Computed values

formula  space group  case  functional  maximum distance from Ta to its first-shell neighbors [Å]  strain component in the direction normal to (001) [%]
Ta₂PdS₆  C2/m, No. 12  -1.5% biaxial strain parallel to (001)  r2SCAN+D3(BJ)  2.608  0.402